First-principles data

We ran DFT-r2SCAN on LaYCuZn (space group P4mm) and found that its energy above the ground-state hull is 33 meV atom⁻¹, its atomisation energy per atom is 3.61 eV atom⁻¹, its Fermi-level density of states is 0.74 per eV per atom, its bare electronic specific heat coefficient γ is 6.96 mJ/(mol K²) and its density is 6.32 g/cm³.